Computed values

| Compound | Symmetry | Method | Result |
|---|---|---|---|
| MnTl2LiF6 | No. 139 | r2SCAN+U | unit cell volume 282.4 Å³; number of atoms in the cell 20 |
| BiTlNa2I4Br2 | No. 1 | DFT (PBEsol) | unit cell volume (Z = 1) 382.2 Å³ |
| CuUBa2O6 | No. 225 | SOGGA11 | unit cell volume (Z = 4) 605.1 Å³ |
| RbCO2N4 | No. 15 | r2SCAN+rVV10 | unit cell volume (64 atoms) 867.8 Å³ |